DFT results

With HSE06 + SOC, we obtain for free carriers (electrons) in Cs3B12H12Br (R-3m) a highest power factor over relaxation time (with a coefficient of at least 100 microvolt per K, 300 K) of 2.6 ×10¹⁰ W/(m K² s), a highest power factor over relaxation time (with a coefficient of at least 100 microvolt per K, 600 K) of 7.8 ×10¹⁰ W/(m K² s) and a highest power factor over relaxation time (with a coefficient of at least 100 microvolt per K, 900 K) of 26 ×10¹⁰ W/(m K² s).

With HSE12s, we obtain for magnesium aluminate spinel (-0.8% uniaxial strain along [110]) a calculated smallest direct gap of 7.618 eV.